Computed values

DFT (PBEsol) gives Gd substituting for Ba in tetragonal BaO2 (space group I4/mmm) (1 in 8) a total spin magnetic moment of the cell of 6 Bohr magnetons and a largest atomic spin magnetic moment of 6.694 Bohr magnetons.